Calculated properties

Zr8Ni3Ge (P422) | r2SCAN+rVV10 | density of electronic states g(E) within roughly 0.4 eV on either side of the Fermi level: 1.146 states/eV per atom
FrCrN2 (Fd-3m), Mn substituting for Cr, 1 in 8 | r²SCAN | density of electronic states g(E) within roughly 0.4 eV on either side of the Fermi level: 0.397 states/eV per atom
Nb2S3 (P21/m) | HSE (remark: doubtful: the cell's symmetry or starting geometry may have kept it from a lower structure) | density of electronic states g(E) within roughly 0.4 eV on either side of the Fermi level: 0.333 states/eV per atom
ordered Mg0.75Zn0.25Pt (C2/m), indium incorporated on the zinc sublattice, site fraction 1/4 | SCAN+rVV10 (remark: doubtful) | density of electronic states g(E) within roughly 0.4 eV on either side of the Fermi level: 0.235 states/eV per atom
Ti2V3Fe (R-3m), manganese incorporated on the titanium sublattice, site fraction 1/8 | GGA-PBEsol | density of electronic states g(E) within roughly 0.4 eV on either side of the Fermi level: 0.905 states/eV per atom | spin polarisation of the electronic states near the Fermi level: 9.25 % | maximum local spin moment: 1.907 μ_B
Hf2V3Pt (R-3m), palladium incorporated on the platinum sublattice, site fraction 1/4 | HSEsol | density of electronic states g(E) within roughly 0.4 eV on either side of the Fermi level: 0.584 states/eV per atom
ordered Mg0.5Cd2.5Ir2Ag (I4/mmm) | LDA | density of electronic states g(E) within roughly 0.4 eV on either side of the Fermi level: 0.564 states/eV per atom
6R-tantalum(IV) sulfide, iodine incorporated on the sulfur sublattice (site 1 of 4), dopant: I, 6.25% | HSE (remark: doubtful: the cells may differ in a second way, such as a distortion that only some of them made, so their differences needn't come from the stated change) | density of electronic states g(E) within roughly 0.4 eV on either side of the Fermi level: 0.417 states/eV per atom